First-principles data

Sb2SeSTe (No. 6) / r2SCAN+D4 / volume of the conventional unit cell (10 atoms) 281.0 Å³
ZrSi (Pm-3m) / revPBE / volume of the unit cell 37.30 Å³ / number of formula units Z 1